Within r2SCAN+U, rhombohedral Sr₅Cr₅O₁₄ [R3̄m, rhombohedral] (remark: has imaginary modes) is found to have a largest imaginary phonon frequency of -109 cm^-1.
A germanium-on-magnesium antisite in chalcopyrite magnesium germanium phosphide was studied in r2SCAN with HSE06 band edges, where its number of unpaired spins in charge state +2 equals 0.00, its number of unpaired spins in charge state +1 equals 1 and its number of unpaired spins in charge state 0 equals 0.00.
Within r2SCAN50, Cd3Hg2S4Te [Imm2] (at 4 GPa) is found to have a calculated direct band gap of 3.147 eV.
Within r²SCAN, monoclinic Eu₅O₄(SeO₃)₂Br₃ [C2/m, monoclinic] is found to have a magnetic polarization J of 1.00 T.
Within r2SCAN+rVV10, hexagonal TiTe₂ (titanium ditelluride) [P6₃mc, hexagonal] is found to have a ⟨V_Bader⟩(Ti) of 10.9 Å3 and a ⟨V_Bader⟩(Te) of 36.3 Å3.
monoclinic BeHgZn₃S₃Te₂ [Cm, monoclinic] was studied in r²SCAN, where its average electron effective mass equals 0.16 m_0.
β-K₂Hg₃Ge₂S₈ was studied in r2SCAN+rVV10 and r2SCAN (remark: signs depend on the cell's orientation), where its piezoelectric stress constant (e14) equals 0.07 C m⁻², its piezoelectric stress constant (e16) equals -0.04 C m⁻², its piezoelectric stress constant (e21) equals -0.03 C m⁻², its piezoelectric stress constant (e22) equals 0.05 C m⁻², its piezoelectric stress constant (e23) equals 0.08 C m⁻² and its piezoelectric stress constant (e25) equals 0.03 C m⁻².
Within r2SCAN+rVV10, monoclinic Y₄GeSb₂Se [P2/m, monoclinic] is found to have a second-order elastic constant C46 of 18.0 GPa.